Simulation summary

Compound; Space group; System; Functional; Remark; Result
Mg2HgGe; Fm-3m; -; PET-OMAD-S (machine-learned potential); -; "lowest optical phonon at the zone centre (negative if imaginary) 74.86 cm⁻¹; mean linear thermal expansion coefficient at 300 K 26.80 10⁻⁶/K; mean Grüneisen parameter at 300 K 2.072; heat capacity at constant pressure at 300 K 101.12 J/(mol K); entropy at 298.15 K 175.60 J/(mol K)"
L10 AlTi; -; applied [001]–[110] shear of +3.6%; PBEsol+DMFT; -; electronic heat capacity coefficient γ 5.794 mJ/(mol K²)
SnRh4Sc3; R-3m; -; DFT-r2SCAN; -; "energy above hull 17 meV/atom; cohesive energy 5.63 eV/atom; states at Fermi level 0.76 per eV per atom; unenhanced Sommerfeld coefficient 14.40 mJ/(mol K²); density 8.38 g/cm³; formation energy with spin-orbit coupling -0.987 eV/atom"
MgIrAgZn; F-43m; -; DFT-r2SCAN; -; "energy above hull 78 meV/atom; cohesive energy 3.50 eV/atom; states at Fermi level 0.32 per eV per atom; unenhanced Sommerfeld coefficient 3.04 mJ/(mol K²); density 10.74 g/cm³; formation energy with spin-orbit coupling -0.195 eV/atom"
YbClF; P4/nmm; -; DFT-r2SCAN; -; "isochoric heat capacity (50 K) 21.3 J/(mol K); isochoric heat capacity (100 K) 44.7 J/(mol K); isochoric heat capacity (200 K) 63.6 J/(mol K); isochoric heat capacity (298 K) 69.3 J/(mol K); isochoric heat capacity (600 K) 73.5 J/(mol K); isochoric heat capacity (1000 K) 74.4 J/(mol K)"
RhPd3Na4O8; C2/m; -; DFT-r2SCAN; -; "energy above hull 42 meV/atom; cohesive energy 3.92 eV/atom; states at Fermi level 0.13 per eV per atom; unenhanced Sommerfeld coefficient 4.8 mJ/(mol K²); density 5.64 g/cm³"
Y4C2TeS; P-6m2; -; DFT-r2SCAN; -; "energy above hull 23 meV/atom; cohesive energy 5.91 eV/atom; states at Fermi level 0.13 per eV per atom; unenhanced Sommerfeld coefficient 2.40 mJ/(mol K²); density 5.39 g/cm³; formation energy with spin-orbit coupling -1.291 eV/atom"
glassy Ge29S53Sb18; -; -; r²SCAN+rVV10; a learned potential made the glass; "vibrational entropy at 300 K 4.15 k_B per atom; zero-point energy 35.2 meV/atom"